HfO2 (I41/amd), on the lattice of TiO2 by LDA → lowest zone-centre optic mode frequency (negative when imaginary) -195.3 1/cm
LiNi₃Fe₂O₈ (R-3m) by r2SCAN+U → volume per atom 10 Å³ per atom
CaRhH₃ (Pm-3m) by r2SCAN → r2SCAN resistivity of a square wire of width 8 nm at 300 K 4.5 uOhm cm
Li₂Mg₂In (R-3m) by PBE → volume per atom 21 Å³ per atom